* Zr2VAl3 (space group R-3m): HSE12s (remark: doubtful) lowest q = 0 optical phonon frequency ν_opt (minus sign if imaginary) 137.3 1/cm
* MgNi3Sn2 (space group P6/mmm): hybrid DFT (HSE06) calculated E_g 0.00 eV
* Sc3MnSi3 (space group C2/m): DFT (r2SCAN) net magnetic moment μ 0.00 μB/atom
* C7H6ClNS (space group P-1): r2SCAN+rVV10 E above hull 245 meV atom⁻¹, cohesive energy (E_coh) 4.88 eV per atom, density 1.62 g/cm³
* Mg3Sn2Se2Te3 (space group C2/m): DFT (PBEsol) ΔH_f -0.70 eV per atom
* Co2FeO4 (space group Imma), 300 K: r2SCAN+U median mean free path of heat carriers 190 nm, median speed of heat-carrying phonons 3.8 km/s, median relaxation time τ of the heat carriers 41 ps
* TaNb3Cr3 (space group P6mm): hybrid DFT (HSE06) calculated E_g 0.00 eV
* Ti5Nb5V2 (space group C2/m): DFT (r2SCAN) ΔH_f 0.04 eV per atom
* Sr6CaHf(BO3)6 (space group R-3), point defect Si_B: hybrid DFT (HSE06) E(-/+) - E_VBM 4.80 eV, E_CBM - E(-/+) 1.67 eV
* molybdenite (MoS2) (space group P63/mmc), point defect Cr_Mo: hybrid DFT (HSE06) E_rel (e⁻ capture at q = 0) 0.16 eV, ⟨ħω⟩ (e⁻ capture, initial q = 0) 24 meV, lower-bound estimate of the Huang–Rhys parameter S for electron trapping in charge state 0 6.6
* Ba3NiTe4 (space group Cmcm): DFT (r2SCAN) density 5.26 g/cm³, decomposition energy ΔE_d (compound minus competing phases) 26 meV atom⁻¹, cohesive energy (E_coh) 4.09 eV per atom, DOS at E_F 0.23 per eV per atom
* ZrTi2O6 (space group Cm), electrons in the conduction band: r2SCAN + SOC maximum S²σ/τ at 300 K 9.8 ×10¹⁰ W/(m K² s), maximum S²σ/τ at 600 K 19 ×10¹⁰ W/(m K² s), maximum S²σ/τ at 900 K 23 ×10¹⁰ W/(m K² s)
* CrMnRh6 (space group P4/mmm): DFT (r2SCAN) shear elastic modulus 128 GPa, Young's modulus E 324 GPa, ν 0.26, density 11 g/cm³, bulk modulus 228 GPa, elastic anisotropy index Aᵁ 0.58
* Na3Pa2NpN6 (space group C2/m): DFT (r2SCAN) cohesive energy (E_coh) 5.41 eV per atom, density 7.69 g/cm³
* AlTaO4 (space group P2/c): DSH calculated E_g 6.17 eV
* YCr2Al20 (100) surface (space group Fd-3m), 2 Al termination above YAl4: DFT (r2SCAN) E_vac − E_F 4.09 eV
* Rb2Ca(SeO3)2 (space group R-3m): r2SCAN+rVV10 shifted to the HSE06 gap threshold energy for direct absorption of 1 per micrometer 5.72 eV, calculated absorption onset relative to the band gap 0.67 eV, threshold energy for direct absorption of 10 per micrometer 5.92 eV, α_dir(589 nm) 0.00 per μm, ideal solar cell efficiency for a 0.5 μm thick absorber with direct absorption only 0.0 %
* C9H13NO5 (space group P-1): hybrid DFT (HSE06) calculated min. direct gap 4.43 eV, calculated band-gap energy (incl. SOC) 4.40 eV
* YScNpO6 (space group P-31c): DFT (r2SCAN) net magnetic moment μ 0.11 μB/atom
* Nb2NiRh (space group P4/mmm): DFT (r2SCAN) C11 254 GPa, C12 222 GPa, C13 171 GPa, C33 345 GPa, C44 108 GPa, C66 105 GPa
* Li4CoMn3O8 (space group C2/m): r2SCAN+U saturation magnetic polarisation J_s 0.65 T
* LuBiO2 (space group R-3m), -0.75% strain applied along the [0001] axis: DFT (PBEsol) density of electronic states g(E) within roughly 0.2 eV on either side of the Fermi level 0.130 states/eV per atom, total energy per atom referenced to zero strain 0.819 meV atom⁻¹, σ (uniaxial, tension positive) -1.822 GPa
* VNiRuGa (space group F-43m): DFT (r2SCAN) real part ε_1 of the complex permittivity for 633 nm light 15, imaginary part of the relative permittivity at 633 nm 24
* Mg2CdZn2Se5 (space group Imm2): AMSET without the carriers' screening of phonons (r2SCAN's bands fitted to HSE06's, with spin-orbit coupling) relative contribution of polar optical phonons to electron scattering in the pure crystal at 900 K 96 %, AMSET n-type PF_best/PF_worst at 900 K and the optimal doping for the best axis 1.1, maximum n-type power factor along the best axis at 900 K (AMSET) 4.6 μW/(cm K²), electrical conductivity at an electron concentration of 10¹⁹ cm⁻³ and 900 K (AMSET) 75 S/cm, AMSET carrier mobility at an n-type doping level of 10¹⁹ cm⁻³ and T = 900 K 47 cm2/V·s